Computed values

PbCoGdSi2 (Aem2, No. 39) | BEEF-vdW | DOS within ~0.2 eV of E_F: 0.461 states/eV per atom | spin polarisation of the electronic states near the Fermi level: -9.73 % | largest local spin magnetic moment μ_spin: 6.712 Bohr magnetons